Computed values

r2SCAN+U gives monoclinic CuP2O6 (space group C2/c, #15) an energy above hull of 10 meV/atom and a density of 3.61 g/cm³.
DFT (PBEsol) gives orthorhombic AgH2OCl (space group Pmma, #51) a volume of 13.2 Å³ per atom.
DFT (r2SCAN) gives Rb3SbBr6 (space group Fm-3m) a volume of 43.0 Å³ per atom.
hybrid DFT (HSE06) predicts that tetragonal Mg3Hg2Se5 (space group I-4m2, #119) has a computed least direct gap of 1.45 eV and a computed band gap with spin-orbit coupling of 1.34 eV.